Simulation summary

We ran r2SCAN on Rh<sub>4</sub>SiB [C2/c] and found that its DOS(E<sub>F</sub>) is 0.56 per eV per atom.

We ran r2SCAN on Ti<sub>2</sub>AuAl<sub>3</sub> [R-3m] and found that its DOS(E<sub>F</sub>) is 0.67 per eV per atom.

When Sc3Au5 [P-62m] is calculated with r2SCAN, the DOS(E<sub>F</sub>) is 0.57 per eV per atom.

We ran r2SCAN on Ir<sub>5</sub>CuGa<sub>6</sub> [P2/m] and found that its DOS(E<sub>F</sub>) is 0.25 per eV per atom.

When Cu2Sb-type MnFeAs is calculated with r2SCAN, the DOS(E<sub>F</sub>) is 0.34 per eV per atom.

When Fe<sub>2</sub>ZrAl [Pmma] is calculated with r2SCAN, the DOS(E<sub>F</sub>) is 0.59 per eV per atom.

We ran r2SCAN on HfRhPdGa [I-4m2] and found that its DOS(E<sub>F</sub>) is 0.13 per eV per atom.

When Ni3Ga2Al [P-3m1] is calculated with r2SCAN, the DOS(E<sub>F</sub>) is 0.41 per eV per atom.

When CrSbSe2 [R-3m] is calculated with r2SCAN, the DOS(E<sub>F</sub>) is 0.17 per eV per atom.

When CaZn<sub>3</sub>Al<sub>2</sub> [P6/mmm] is calculated with r2SCAN, the DOS(E<sub>F</sub>) is 0.29 per eV per atom.

When Ti<sub>4</sub>Nb<sub>4</sub>Al [Fmmm] is calculated with r2SCAN, the DOS(E<sub>F</sub>) is 1.00 per eV per atom.

When Rh<sub>2</sub>MoO<sub>6</sub> [P4<sub>2</sub>/mnm] is calculated with r2SCAN, the DOS(E<sub>F</sub>) is 0.27 per eV per atom.

When YAu<sub>4</sub>Sn<sub>2</sub> [R-3m] is calculated with r2SCAN, the DOS(E<sub>F</sub>) is 0.43 per eV per atom.

We ran r2SCAN on YMgGa [P-62m] and found that its DOS(E<sub>F</sub>) is 0.11 per eV per atom.

We ran r2SCAN on Sc<sub>5</sub>Zn<sub>2</sub>Sb [I4/mcm] and found that its DOS(E<sub>F</sub>) is 0.70 per eV per atom.

We ran r2SCAN on Ti<sub>2</sub>Cr [I4/mmm] and found that its DOS(E<sub>F</sub>) is 0.56 per eV per atom.